According to DFT-r2SCAN, MgAg<sub>14</sub>Al [Amm2, no. 38] has a bare plasma frequency ω<sub>pl</sub> of 6.71 eV, an RMS Fermi velocity of 10.1 ×10⁵ m/s, a ρλ of 12.1 ×10⁻¹⁶ Ω m², a smallest principal plasma frequency of 6.59 eV, a Drude plasma energy (maximum over directions) of 6.80 eV and a resistivity × MFP along the best axis of 11.8 ×10⁻¹⁶ Ω m².